orthorhombic Co2Fe2ZrSi2 [#58], double counting: fixed, bands: r2scan, kelvin: 600 by r2SCAN+DMFT at 600 K with a fixed double counting → magnetic ions' share of the states at the poorer edge of the gap by DMFT, taken as 0 if there is no gap or a wide band sets it 0.00 %
NaCu2LaAs2 [P-3m1] by HSE06 (remark: doubtful: it includes the strain energy of another functional's geometry) → formation energy -0.84 eV per atom
PtAu8 [I4/mmm] by r²SCAN → nearest neighbours (Au–Au) 2.85 Å, nearest neighbours (Pt–Au) 2.86 Å
In1.5Sc0.5O3 [#206], randomly mixed alloy by HSE06 → calculated band gap with spin-orbit coupling 3.49 eV
triclinic CoRaP2O7 [#2] by r2SCAN+U shifted to the HSE06 gap → refractive index at long wavelengths 1.68, electronic permittivity 2.83, refractive index at 589 nm 1.70, birefringence at long wavelengths 0.024, birefringence at 589 nm 0.026, Abbe number 68
rhombohedral Pd3Sr2Ge [#166] by PBEsol → lattice constant a 5.695 Å, lattice constant c 12.63 Å, density 7.965 g/cm³, mean distance to the nearest neighbour 2.810 Å
monoclinic MoHfTi2C4 [#12], at the lattice parameters of Ti2VMoC4 by rMS-RPBEl → density of states within about 0.2 eV of the Fermi level 0.295 states/eV per atom
rhombohedral Ti3ZrBa4O12 [#166] by r²SCAN → gap slope with pressure 2.8 meV/GPa, calculated gap slope with log volume -0.39 eV, calculated least direct gap slope with log volume -0.39 eV, hydrostatic bulk modulus 137 GPa
orthorhombic RhFeLa2Si4 [#38] by r²SCAN → formation energy -0.78 eV per atom
orthorhombic Fr2Te3 [#36], (110)-oriented surface, 6.9-Å-thick slab by PBEsol → calculated band gap 1.02 eV
rhombohedral YbCaPBr [#160] by r2SCAN+rVV10 → volume 25.6 Å³ per atom
orthorhombic V2O3F [#63] by r2SCAN+U → volume 10.8 Å³ per atom
β-MoMgO4 by PBEsol (remark: doubtful) → hole mass (harmonic mean over directions) 2.405 m_e
trigonal MgBe2N2(0001)/tetragonal YPO4(110) by r2SCAN+rVV10 with HSE06 band edges → valence offset (film less substrate) 3.58 eV, conduction offset (film less substrate) 1.13 eV
monoclinic Cs2Ge3Br8 [#12] by HSE06 → calculated least direct gap 3.50 eV, calculated band gap with spin-orbit coupling 3.40 eV
monoclinic Ru2P2SeS [#7], SL with (m, n) = (2, 2) by PBEsol → volume 15.4 Å³ per atom
orthorhombic SnTi2CaO6 [#25] by r²SCAN → formation energy -2.96 eV per atom
rhombohedral Mn2S3O12 [#148], at a temperature of 600 K by r2SCAN+U → median speed (heat carriers) 3.1 km/s
hexagonal Zn3Cu2Sc3 [#189], substitutional Al impurity at the Zn site, 1 of 9 replaced by r²SCAN → substitution energy -0.32 eV
cubic AlNiPdTi [#216] by PBEsol → density of states within about 0.4 eV of the Fermi level 0.775 states/eV per atom
cubic La2SrO4 [#227], substitutional Y impurity at the Sr site, growth conditions giving the lowest defect formation energy by r2SCAN with HSE06 band edges (remark: further charges may be stable) → formation energy with Fermi level in mid gap -0.95 eV
trigonal NpTlNaBr6 [#163] by r2SCAN+U → energy above hull 8 meV/atom, density 4.65 g/cm³
a-(SiO2)0.81(B2O3)0.101(La2O3)0.089 by r2SCAN+rVV10 (remark: a learned potential made the glass; this method failed its lab check; its conductivities tend to be low) → Allen-Feldman thermal conductivity (600 K) 0.825 W/(m K)
tetragonal Cu2LuLiF8 [#97] by r2SCAN+U → nearest neighbours (Cu–F) 1.90 Å, nearest neighbours (Lu–F) 2.23 Å, nearest neighbours (Li–F) 2.28 Å
tetragonal AlGa4As5 [#119] by PBEsol (remark: doubtful) → mean electronic relative permittivity 12.95, long-wavelength refractive index (mean over directions) 3.599
tetragonal In2Cu5Ti [#123], neutral Cu vacancy (8-fold site), 32 atoms/cell by HSE06 → density of states within about 0.4 eV of the Fermi level 0.313 states/eV per atom
monoclinic LiBrF6 [#12] by r2SCAN+rVV10 → electron effective mass 2.80 electron masses
orthorhombic Ga4IrCa [#51], substitutional Hg impurity at the Ga site (next to 2 Ca, 8 Ga and 2 Ir), 1 of 16 replaced by PBEsol → substitution energy 0.45 eV
orthorhombic CuAgAu2 [#71] by SevenNet-0 (machine-learned potential) → lowest optical phonon at the zone centre (negative if imaginary) 59.78 cm⁻¹
triclinic PtSi3P2 [#1], electrons as charge carriers by r2SCAN + SOC (remark: The undoped crystal's own electrons and holes change the coefficient by 10 μV/K or more up to 10¹⁸ per cm³ at 900 K, and the second set's often at heavier doping and lower temperature too. Those values hang on the gap, and on giving electrons and holes the same relaxation time. r2SCAN usually makes a gap too narrow. HSE06 gives these bands a gap of 1.00 eV) → Seebeck coefficient at 300 K (doping 1e+18 per cm³) -368 μV/K, Seebeck coefficient at 300 K (doping 1e+19 per cm³) -182 μV/K, Seebeck coefficient at 300 K (doping 1e+20 per cm³) -61 μV/K, Seebeck coefficient at 300 K (doping 1e+21 per cm³) -45 μV/K
Ti6Si2C [P4/mmm] by HSE06 → calculated band gap 0.00 eV
orthorhombic RhLiGeO4 [#74] by r²SCAN → calculated band gap 2.11 eV